{"compound": "ordered AlAs0.5P0.5", "space_group": "P-4m2", "method": "HSE06 + spin-orbit coupling", "900 K conductivity-to-relaxation-time ratio (undoped) [×10¹⁸ per Ω m s]": 5.5e-05}
{"compound": "tetragonal dimagnesium cobalt pentahydride", "method": "r2SCAN + spin-orbit coupling", "remark": "The undoped crystal's own electrons and holes change the coefficient by 10 μV/K or more up to 10¹⁹ per cm³ at 600 K and up to 10²⁰ at 900 K, and the second set's often at heavier doping and lower temperature too. Those values, of which some even have their sign reversed, hang on the gap, and on giving electrons and holes the same relaxation time. r2SCAN usually makes a gap too narrow. HSE06 gives these bands a gap of 1.32 eV", "300 K conductivity-to-relaxation-time ratio (undoped) [×10¹⁸ per Ω m s]": 0.0017, "600 K conductivity-to-relaxation-time ratio (undoped) [×10¹⁸ per Ω m s]": 0.19, "900 K conductivity-to-relaxation-time ratio (undoped) [×10¹⁸ per Ω m s]": 1.2}
{"compound": "dipotassium pentasulfide", "space_group": "P212121", "method": "r2SCAN + spin-orbit coupling", "intrinsic σ/τ along the a axis at 900 K [×10¹⁸ per Ω m s]": 4.4e-05, "ratio of b-axis electrical conductivity to relaxation time at 900 K without doping [×10¹⁸ per Ω m s]": 4.4e-05}
{"compound": "AgGaSnTe4", "space_group": "I-4", "method": "r2SCAN + spin-orbit coupling", "remark": "The undoped crystal's own electrons and holes change the coefficient by 10 μV/K or more up to 10¹⁹ per cm³ at 900 K, and the second set's often at heavier doping and lower temperature too. Those values hang on the gap, and on giving electrons and holes the same relaxation time. r2SCAN usually makes a gap too narrow. HSE06 gives these bands a gap of 0.96 eV", "300 K conductivity-to-relaxation-time ratio (undoped) [×10¹⁸ per Ω m s]": 7.8e-06, "600 K conductivity-to-relaxation-time ratio (undoped) [×10¹⁸ per Ω m s]": 0.0071, "900 K conductivity-to-relaxation-time ratio (undoped) [×10¹⁸ per Ω m s]": 0.10}